Computed values

With vdW-DF2, we obtain for orthorhombic Cs2PdF3Br (Amm2, #38) (remark: doubtful: it relaxed to a cell whose proportions differ from the given one's by over 8%) a unit cell volume (Z = 2) of 382.5 Å³ and a volume per atom of 27.32 Å³.
With r2SCAN meta-GGA, we obtain for tetragonal Ti5Bi4 (I4/m, #87) a cell volume V (Z = 2) of 431.3 Å³.
Calculations on tetragonal BaTc2As2 (I4/mmm, #139) with r²SCAN+rVV10 yield a unit cell volume (Z = 2) of 216.4 Å³ and a volume per atom of 21.64 Å³.
Calculations on triclinic H2InI5 (P1, #1) with r²SCAN+D4 yield a unit cell volume of 295.5 Å³ and a number of formula units Z of 1.
With r2SCAN meta-GGA, we obtain for tetragonal TiPt (P4/nmm, #129) a unit cell volume (4 atoms) of 64.73 Å³.
Calculations on WPtNi2 (I-4m2) with HSE06 hybrid DFT yield a unit-cell volume of 101.8 Å³ and a number of formula units Z of 2.
Calculations on rhombohedral RuNiSi4 (R-3m, #166) with DFT (PBEsol) yield a unit cell volume (hexagonal axes) of 250.3 Å³ and a number of formula units Z of 3.
With PET-OMat-S (machine-learned potential), we obtain for tetragonal ScHfAg2 (P4/mmm, #123) a unit cell volume (Z = 1) of 80.24 Å³.
Calculations on orthorhombic Mg2Cd3S4Se (Imm2, #44) with r2SCAN meta-GGA yield a cell volume V of 498.7 Å³ and a number of formula units Z of 2.
Calculations on orthorhombic V3Co4Ge4 (Immm, #71) with r2SCAN meta-GGA yield a cell volume V (22 atoms) of 282.6 Å³.
With revPBE, we obtain for monoclinic SnGe4Pb (C2, #5) a unit-cell volume of 614.2 Å³ and a number of atoms in the cell of 24.
Calculations on monoclinic RbSnS2F (P21/m, #11) with PET-MAD-S 1.6 (machine-learned potential) yield a unit cell volume of 242.5 Å³, a number of atoms in the cell of 10 and a volume per atom of 24.25 Å³.
Calculations on monoclinic SnSi3Ge4 (Pm, #6) with PET-OMat-S (machine-learned potential) yield a conventional cell volume of 190.6 Å³ and a number of formula units Z of 1.
Calculations on tetragonal Ba2Ca4Rh (I4/mmm, #139) with r2SCAN meta-GGA yield a unit cell volume (Z = 2) of 661.9 Å³.
Calculations on monoclinic Pd7Se2 (P21/c, #14) with DFT (PBEsol) yield a unit-cell volume of 275.6 Å³, a number of atoms in the cell of 18 and a volume per atom of 15.31 Å³.
Calculations on tetragonal Ca2NiIr4Ge3 (P-4m2, #115) with r2SCAN meta-GGA yield a unit cell volume (10 atoms) of 174.6 Å³.
With HSE12, we obtain for orthorhombic Mn4PdNi5 (Pmmm, #47) (remark: doubtful: it relaxed to a cell whose proportions differ from the given one's by over 8%) a cell volume V of 132.4 Å³ and a number of atoms in the cell of 10.
With r2SCAN meta-GGA, we obtain for cubic La2Rh3Sb2 (I213, #199) a cell volume of 664.4 Å³ and a number of atoms in the cell of 28.
With PET-OMAD-S (machine-learned potential), we obtain for rhombohedral Pt3In (R-3m, #166) a conventional cell volume (hexagonal axes) of 190.8 Å³ and a number of atoms in the cell of 12.
With r2SCAN meta-GGA, we obtain for hexagonal PdAg (P-6m2, #187) a volume of the conventional unit cell of 31.98 Å³, a number of formula units Z of 1 and a volume per atom of 15.99 Å³.
Calculations on full-Heusler NbRu2Ga with AM05+SOC yield a unit-cell volume (Z = 4) of 229.0 Å³.
Calculations on In3Al2P3As2 (Imm2) with GFN1-xTB (tight binding) yield a unit cell volume (20 atoms) of 491.6 Å³ and a volume per atom of 24.58 Å³.
With r2SCAN meta-GGA, we obtain for tetragonal Ba3VO5 (P4/mmm, #123) a volume of the unit cell of 148.6 Å³ and a number of formula units Z of 1.
Calculations on hexagonal YTiPt (P-62m, #189) with r²SCAN+D3(BJ) yield a cell volume of 182.3 Å³ and a number of atoms in the cell of 9.
Calculations on trigonal TiGeSi2O8 (P3m1, #156) with r2SCAN meta-GGA yield a volume of the unit cell of 234.1 Å³, a number of formula units Z of 1 and a volume per atom of 19.51 Å³.
With r²SCAN+rVV10, we obtain for cubic InBF4 (indium(I) tetrafluoroborate) (F-43m, #216) a unit cell volume (24 atoms) of 416.2 Å³.
With r2SCAN meta-GGA, we obtain for marcasite iron disulfide (Pnnm, #58) a conventional cell volume (6 atoms) of 80.88 Å³.
Calculations on Ti4AlN3 MAX phase with DFT (PBEsol) yield a unit cell volume (Z = 2) of 177.0 Å³.
Calculations on tetragonal MgGa2O4 (magnesium gallate) (P4122, #91) with r2SCAN meta-GGA yield a volume of the conventional unit cell of 282.8 Å³ and a number of atoms in the cell of 28.
Calculations on monoclinic Ag2Ga2TeSe3 (C2, #5) with r²SCAN-L yield a unit cell volume of 425.6 Å³ and a number of formula units Z of 2.
Calculations on tetragonal V6CrHg2 (I4/mmm, #139) with r2SCAN meta-GGA yield a cell volume of 273.4 Å³ and a number of atoms in the cell of 18.
Calculations on Ca2ScNbO6 (R-3) with SevenNet-l3i5 (machine-learned potential) yield a unit cell volume (hexagonal axes) of 384.0 Å³, a number of atoms in the cell of 30 and a volume per atom of 12.80 Å³.